{"formula": "RbK5F6", "sg": "C2/m", "xc": "PET-MAD-S 1.6+D3(BJ) (machine-learned potential)", "volume of the conventional unit cell (Z = 2) [Å³]": 457.2}